Computed values

## WNi5Zn4 (P4/mmm)
r²SCAN results
stiffness matrix element C11: 314 GPa
stiffness matrix element C12: 105 GPa
stiffness matrix element C13: 160 GPa
stiffness matrix element C33: 224 GPa
stiffness matrix element C44: 131 GPa
stiffness matrix element C66: 67.3 GPa

## Ni4Cu3 (I4/mmm)
r²SCAN results
stiffness matrix element C11: 332 GPa
stiffness matrix element C12: 87.8 GPa
stiffness matrix element C13: 161 GPa
stiffness matrix element C33: 248 GPa
stiffness matrix element C44: 115 GPa
stiffness matrix element C66: 51.0 GPa

## Mn2Ga2Sn (C2/m)
r²SCAN results
stiffness matrix element C46: -3.0 GPa

## Mg3Ag3Zn2Ga (P-62m)
r²SCAN results
stiffness matrix element C11: 127 GPa
stiffness matrix element C12: 55.5 GPa
stiffness matrix element C13: 42.6 GPa
stiffness matrix element C33: 124 GPa
stiffness matrix element C44: 24.2 GPa

## BaRh2Al5 (Immm)
r²SCAN results
stiffness matrix element C44: 37.7 GPa
stiffness matrix element C55: 36.2 GPa
stiffness matrix element C66: 61.6 GPa

## C8H8BrNO2 (P21)
r2SCAN+rVV10 results
stiffness matrix element C11: 15.3 GPa
stiffness matrix element C12: 7.4 GPa
stiffness matrix element C13: 6.6 GPa
stiffness matrix element C22: 26.3 GPa
stiffness matrix element C23: 11.9 GPa
stiffness matrix element C33: 26.1 GPa

## Sr3Mg7Sn4 (C2/m)
r²SCAN results
stiffness matrix element C44: 35.4 GPa
stiffness matrix element C55: 22.7 GPa
stiffness matrix element C66: 32.2 GPa
stiffness matrix element C15: -2.1 GPa
stiffness matrix element C25: -0.3 GPa
stiffness matrix element C35: 0.7 GPa

## α-Na2UO4
r²SCAN results
stiffness matrix element C11: 105 GPa
stiffness matrix element C12: 34.5 GPa
stiffness matrix element C13: 29.2 GPa
stiffness matrix element C22: 68.2 GPa
stiffness matrix element C23: 46.2 GPa
stiffness matrix element C33: 275 GPa

## Sn(PF6)F (P1)
r2SCAN+rVV10 results
stiffness matrix element C45: 3.1 GPa
stiffness matrix element C46: 3.0 GPa
stiffness matrix element C56: 1.1 GPa

## α-NaAsF6
r²SCAN results
stiffness matrix element C11: 23.0 GPa
stiffness matrix element C12: -2.2 GPa
stiffness matrix element C13: 10.5 GPa
stiffness matrix element C33: 31.3 GPa
stiffness matrix element C44: 19.6 GPa
stiffness matrix element C14: -9.9 GPa

## NbO2F (Cc)
r²SCAN results
stiffness matrix element C46: -25.1 GPa

## AgCuPd2F8 (P-1)
r²SCAN results
stiffness matrix element C24: -17.4 GPa
stiffness matrix element C25: 4.3 GPa
stiffness matrix element C26: -6.0 GPa
stiffness matrix element C34: -17.3 GPa
stiffness matrix element C35: -7.3 GPa
stiffness matrix element C36: 0.8 GPa

## Cu2Sb2S5 (C2/m)
r2SCAN+rVV10 results
stiffness matrix element C11: 32.5 GPa
stiffness matrix element C12: 23.0 GPa
stiffness matrix element C13: 22.9 GPa
stiffness matrix element C22: 84.2 GPa
stiffness matrix element C23: 51.6 GPa
stiffness matrix element C33: 95.8 GPa

## TaNb2Mo (I4/mmm)
r²SCAN results
stiffness matrix element C11: 261 GPa
stiffness matrix element C12: 202 GPa
stiffness matrix element C13: 148 GPa
stiffness matrix element C33: 293 GPa
stiffness matrix element C44: 34.4 GPa
stiffness matrix element C66: 70.4 GPa

## Mg6PtCu5 (Cmmm)
r²SCAN results
stiffness matrix element C44: 69.8 GPa
stiffness matrix element C55: 70.3 GPa
stiffness matrix element C66: 14.8 GPa

## Y8As3PSe3 (R-3m)
r2SCAN+rVV10 results
stiffness matrix element C11: 137 GPa
stiffness matrix element C12: 39.3 GPa
stiffness matrix element C13: 53.5 GPa
stiffness matrix element C33: 128 GPa
stiffness matrix element C44: 63.4 GPa
stiffness matrix element C14: -19.1 GPa

## Ca2LaCu2GaO7 (P1)
r²SCAN results
stiffness matrix element C24: 5.5 GPa
stiffness matrix element C25: 0.7 GPa
stiffness matrix element C26: 2.2 GPa
stiffness matrix element C34: 2.8 GPa
stiffness matrix element C35: -1.2 GPa
stiffness matrix element C36: 4.2 GPa

## chrysoberyl-type BeCr2O4
r2SCAN+U results
stiffness matrix element C44: 138 GPa
stiffness matrix element C55: 140 GPa
stiffness matrix element C66: 124 GPa

## (C2H10N2)Br2 (C2/m)
r2SCAN+rVV10 results
stiffness matrix element C11: 45.4 GPa
stiffness matrix element C12: 11.4 GPa
stiffness matrix element C13: 11.1 GPa
stiffness matrix element C22: 23.6 GPa
stiffness matrix element C23: 15.1 GPa
stiffness matrix element C33: 31.5 GPa

## C11H12ClO4P (P-1)
r2SCAN+rVV10 results
stiffness matrix element C44: 7.3 GPa
stiffness matrix element C55: 4.3 GPa
stiffness matrix element C66: 7.3 GPa
stiffness matrix element C14: -0.1 GPa
stiffness matrix element C15: -4.0 GPa
stiffness matrix element C16: -4.7 GPa

## Cr2PdAu6 (C2/m)
r²SCAN results
stiffness matrix element C11: 178 GPa
stiffness matrix element C12: 129 GPa
stiffness matrix element C13: 120 GPa
stiffness matrix element C22: 182 GPa
stiffness matrix element C23: 131 GPa
stiffness matrix element C33: 185 GPa

## Ti9InGa2 (P4/mmm)
r²SCAN results
stiffness matrix element C11: 156 GPa
stiffness matrix element C12: 80.9 GPa
stiffness matrix element C13: 89.7 GPa
stiffness matrix element C33: 163 GPa
stiffness matrix element C44: 89.8 GPa
stiffness matrix element C66: 92.1 GPa

## tetragonal Heusler Rh2FeSb
r²SCAN results
stiffness matrix element C11: 268 GPa
stiffness matrix element C12: 160 GPa
stiffness matrix element C13: 156 GPa
stiffness matrix element C33: 292 GPa
stiffness matrix element C44: 78.8 GPa
stiffness matrix element C66: 91.2 GPa

## LaPdAuGe2 (P4/nmm)
r²SCAN results
stiffness matrix element C11: 171 GPa
stiffness matrix element C12: 63.8 GPa
stiffness matrix element C13: 93.0 GPa
stiffness matrix element C33: 161 GPa
stiffness matrix element C44: 52.2 GPa
stiffness matrix element C66: 29.7 GPa

## LaFe3Al2 (P6/mmm)
r²SCAN results
stiffness matrix element C11: 166 GPa
stiffness matrix element C12: 65.2 GPa
stiffness matrix element C13: 47.0 GPa
stiffness matrix element C33: 201 GPa
stiffness matrix element C44: 62.0 GPa

## YScGe2O7 (C2)
r²SCAN results
stiffness matrix element C11: 264 GPa
stiffness matrix element C12: 98.8 GPa
stiffness matrix element C13: 113 GPa
stiffness matrix element C22: 175 GPa
stiffness matrix element C23: 109 GPa
stiffness matrix element C33: 205 GPa

## C8H7CoNO5 (P-1)
r2SCAN+rVV10 results
stiffness matrix element C45: 2.5 GPa
stiffness matrix element C46: -2.3 GPa
stiffness matrix element C56: 7.2 GPa

## C12H10Br2N2Zn (P-1)
r2SCAN+rVV10 results
stiffness matrix element C11: 15.4 GPa
stiffness matrix element C12: 8.5 GPa
stiffness matrix element C13: 9.6 GPa
stiffness matrix element C22: 20.8 GPa
stiffness matrix element C23: 9.0 GPa
stiffness matrix element C33: 24.2 GPa

## Ca4Pt2Au (R-3m)
r²SCAN results
stiffness matrix element C11: 87.1 GPa
stiffness matrix element C12: 43.4 GPa
stiffness matrix element C13: 40.5 GPa
stiffness matrix element C33: 81.3 GPa
stiffness matrix element C44: 30.1 GPa
stiffness matrix element C14: 4.7 GPa

## Zr4CuAl (I422)
r²SCAN results
stiffness matrix element C11: 179 GPa
stiffness matrix element C12: 64.9 GPa
stiffness matrix element C13: 83.9 GPa
stiffness matrix element C33: 159 GPa
stiffness matrix element C44: 14.5 GPa
stiffness matrix element C66: 57.0 GPa

## LaCo3 (R-3m)
r²SCAN results
stiffness matrix element C11: 188 GPa
stiffness matrix element C12: 83.1 GPa
stiffness matrix element C13: 42.3 GPa
stiffness matrix element C33: 130 GPa
stiffness matrix element C44: 16.7 GPa
stiffness matrix element C14: 6.2 GPa

## ZrCl2 (P-1)
r2SCAN+rVV10 results
stiffness matrix element C44: 18.6 GPa
stiffness matrix element C55: 22.0 GPa
stiffness matrix element C66: 20.7 GPa
stiffness matrix element C14: -1.2 GPa
stiffness matrix element C15: -1.4 GPa
stiffness matrix element C16: -1.2 GPa